DFT results

HgNiO2 (R-3m) was studied in HSE06, where its sizes of the largest moments within atomic spheres (Ni) equals 1.71 μB.
SrFeO2Br (C2/m) was studied in HSE06, where its sizes of the largest moments within atomic spheres (Fe) equals 3.87 μB and its sizes of the largest moments within atomic spheres (O) equals 0.12 μB.
KMnFe2Br8 (P1) was studied in HSE06, where its sizes of the largest moments within atomic spheres (Mn) equals 4.47 μB, its sizes of the largest moments within atomic spheres (Fe) equals 3.90 μB and its sizes of the largest moments within atomic spheres (Br) equals 0.16 μB.
Ti3O5 (C2/m) was studied in HSE06, where its sizes of the largest moments within atomic spheres (Ti) equals 0.60 μB.